DFT results

Task: estimate the r²SCAN result for trigonal La2O2Te (space group P-3m1).
Answer: magnetic moment 0.00 μB/atom

Q: What does r²SCAN give for tetragonal CsKAu2S4 (cesium potassium gold sulfide) (space group P4/mnc)?
A: The magnetic moment is 0.00 μB/atom.